First-principles data

When Nd3MnBi5 (P63/mcm, hexagonal) is calculated with r2SCAN+rVV10, the M_tot (excl. 4f) is 3.87 μB per formula unit, the magnetisation excluding the 4f contribution is 0.17 T and the percentage spin polarisation at EF without 4f moments is 30.